Computed values

Task: estimate the r²SCAN with HSE06 band edges result for an O self-interstitial (O(i)) in scheelite-type ScVO4.
Answer: E(2+/1+) - E_VBM 0.79 eV, E_CBM - E(2+/1+) 3.19 eV, E(1+/0) - E_VBM 1.23 eV, E_CBM - E(1+/0) 2.75 eV, E(0/2−) - E_VBM 2.56 eV and E_CBM - E(0/2−) 1.42 eV

Task: estimate the r²SCAN result for LaPtTaO6 (P312).
Answer: V/N 13.9 Å³/atom